crystal, space group, system, theory, remark, result
CsYCdSe3, Cmcm, "N at the Se position (N_{Se}), Wyckoff 4c, x = 0, y = 0.94, z = 0.25", r2SCAN+rVV10 with HSE06 band edges, further charges may be stable, unpaired electron number in the q = 0 state 1; unpaired electron number in the q = -1 state 0.00
Sr4Ir2Pt2CN3, Fmmm, -, DFT (r2SCAN), -, mean separation ⟨d⟩ between carbon and its 2 closest neighbors 1.871 Å